DFT results

compound & symmetry & functional & result \\
\hline
hexagonal LaB$_{3}$N$_{4}$ & P$\bar{6}$2c, hexagonal & r2SCAN+rVV10 & modulus of elasticity in shear 164 GPa; elastic modulus 404 GPa \\
DyAsS & Pnma & DFT (r2SCAN) & bulk modulus B$_{0}$ 91 GPa \\